Simulation summary

- InNbCu₄ (space group F4̄3m): DFT-PBEsol formation energy 0.1 eV per atom
- Sr₂OsH₆ (space group Fm3̄m): RPA@r2SCAN formation energy -0.6 eV per atom
- In₄Ga₂P₃As₃ (space group P3m1): DFT-PBEsol formation energy -0.2 eV per atom
- monoclinic LiYO₂: DFT (r2SCAN) formation energy -3.2 eV per atom